r²SCAN, harmonic predicts that rhombohedral La5Se4I (space group R-3m) has a vibrational entropy at 298 K by r2SCAN of 430 J/(mol K), a highest phonon at Γ without the LO shift by r2SCAN of 184 cm⁻¹, a most imaginary phonon (negative, or 0 if there is none) by r2SCAN of 0 cm⁻¹, a lowest optical phonon at Γ (negative if imaginary) by r2SCAN of 45 cm⁻¹, a mean phonon frequency by r2SCAN of 114 cm⁻¹ and a zero-point energy by r2SCAN of 21.2 meV per atom.
r²SCAN, harmonic gives pyrite-type MgSe2 a vibrational entropy at 298 K by r2SCAN of 100.2 J/(mol K), a highest phonon at Γ without the LO shift by r2SCAN of 274 cm⁻¹, a most imaginary phonon (negative, or 0 if there is none) by r2SCAN of 0 cm⁻¹, a lowest optical phonon at Γ (negative if imaginary) by r2SCAN of 82 cm⁻¹, a mean phonon frequency by r2SCAN of 170 cm⁻¹ and a zero-point energy by r2SCAN of 31.7 meV per atom.
When RuO2 (rutile, P42/mnm) is measured, the highest zone-centre phonon is 715 cm⁻¹ (B2g, highest of Raman-active modes only, Raman scattering). r²SCAN, harmonic gives RuO2 (space group Pa-3) a vibrational entropy at 298 K by r2SCAN of 41.1 J/(mol K), a highest phonon at Γ without the LO shift by r2SCAN of 620 cm⁻¹, a most imaginary phonon (negative, or 0 if there is none) by r2SCAN of 0 cm⁻¹, a lowest optical phonon at Γ (negative if imaginary) by r2SCAN of 212 cm⁻¹, a mean phonon frequency by r2SCAN of 424 cm⁻¹ and a zero-point energy by r2SCAN of 78.9 meV per atom.
r²SCAN, harmonic predicts that tetragonal Ag6GeO4(SO4) (space group I41/amd) has a vibrational entropy at 298 K by r2SCAN of 454 J/(mol K), a highest phonon at Γ without the LO shift by r2SCAN of 1079 cm⁻¹, a most imaginary phonon (negative, or 0 if there is none) by r2SCAN of 0 cm⁻¹, a lowest optical phonon at Γ (negative if imaginary) by r2SCAN of 44 cm⁻¹, a mean phonon frequency by r2SCAN of 324 cm⁻¹ and a zero-point energy by r2SCAN of 60.2 meV per atom.
r²SCAN, harmonic gives double perovskite Ba2InNbO6 a vibrational entropy at 298 K by r2SCAN of 248 J/(mol K), a highest phonon at Γ without the LO shift by r2SCAN of 797 cm⁻¹, a most imaginary phonon (negative, or 0 if there is none) by r2SCAN of 0 cm⁻¹, a lowest optical phonon at Γ (negative if imaginary) by r2SCAN of 65 cm⁻¹, a mean phonon frequency by r2SCAN of 289 cm⁻¹ and a zero-point energy by r2SCAN of 53.8 meV per atom.
r²SCAN, harmonic predicts that TiNi8Ga3 (space group Pm) has a vibrational entropy at 298 K by r2SCAN of 353 J/(mol K), a highest phonon at Γ without the LO shift by r2SCAN of 284 cm⁻¹, a most imaginary phonon (negative, or 0 if there is none) by r2SCAN of 0 cm⁻¹, a lowest optical phonon at Γ (negative if imaginary) by r2SCAN of 83 cm⁻¹, a mean phonon frequency by r2SCAN of 191 cm⁻¹ and a zero-point energy by r2SCAN of 35.4 meV per atom.
r²SCAN, harmonic predicts that orthorhombic CaRuO3 (space group Pnma) has a vibrational entropy at 298 K by r2SCAN of 95.5 J/(mol K), a highest phonon at Γ without the LO shift by r2SCAN of 616 cm⁻¹, a most imaginary phonon (negative, or 0 if there is none) by r2SCAN of 0 cm⁻¹, a lowest optical phonon at Γ (negative if imaginary) by r2SCAN of 114 cm⁻¹, a mean phonon frequency by r2SCAN of 328 cm⁻¹ and a zero-point energy by r2SCAN of 61.1 meV per atom.
r²SCAN, harmonic predicts that rhombohedral Ta3W2B12 (space group R-3m) has a vibrational entropy at 298 K by r2SCAN of 250 J/(mol K), a highest phonon at Γ without the LO shift by r2SCAN of 955 cm⁻¹, a most imaginary phonon (negative, or 0 if there is none) by r2SCAN of 0 cm⁻¹, a lowest optical phonon at Γ (negative if imaginary) by r2SCAN of 57 cm⁻¹, a mean phonon frequency by r2SCAN of 484 cm⁻¹ and a zero-point energy by r2SCAN of 90.0 meV per atom.
r²SCAN, harmonic predicts that hexagonal YZn5 (space group P6/mmm) has a vibrational entropy at 298 K by r2SCAN of 223.2 J/(mol K), a highest phonon at Γ without the LO shift by r2SCAN of 248 cm⁻¹, a most imaginary phonon (negative, or 0 if there is none) by r2SCAN of 0 cm⁻¹, a lowest optical phonon at Γ (negative if imaginary) by r2SCAN of 77 cm⁻¹, a mean phonon frequency by r2SCAN of 140 cm⁻¹ and a zero-point energy by r2SCAN of 26.1 meV per atom.
r²SCAN, harmonic gives rhombohedral Hg2In2S (space group R-3m) a vibrational entropy at 298 K by r2SCAN of 260.0 J/(mol K), a highest phonon at Γ without the LO shift by r2SCAN of 140 cm⁻¹, a most imaginary phonon (negative, or 0 if there is none) by r2SCAN of 0 cm⁻¹, a lowest optical phonon at Γ (negative if imaginary) by r2SCAN of 47 cm⁻¹, a mean phonon frequency by r2SCAN of 85 cm⁻¹ and a zero-point energy by r2SCAN of 15.8 meV per atom.
r²SCAN, harmonic gives hexagonal DyNiAl (space group P-62m) a vibrational entropy at 298 K by r2SCAN of 103.2 J/(mol K), a highest phonon at Γ without the LO shift by r2SCAN of 302 cm⁻¹, a most imaginary phonon (negative, or 0 if there is none) by r2SCAN of 0 cm⁻¹, a lowest optical phonon at Γ (negative if imaginary) by r2SCAN of 93 cm⁻¹, a mean phonon frequency by r2SCAN of 164 cm⁻¹ and a zero-point energy by r2SCAN of 30.6 meV per atom.
r²SCAN, harmonic gives Nb2Co3Ga (space group P63/mmc) a vibrational entropy at 298 K by r2SCAN of 175.8 J/(mol K), a highest phonon at Γ without the LO shift by r2SCAN of 346 cm⁻¹, a most imaginary phonon (negative, or 0 if there is none) by r2SCAN of 0 cm⁻¹, a lowest optical phonon at Γ (negative if imaginary) by r2SCAN of 90 cm⁻¹, a mean phonon frequency by r2SCAN of 191 cm⁻¹ and a zero-point energy by r2SCAN of 35.5 meV per atom.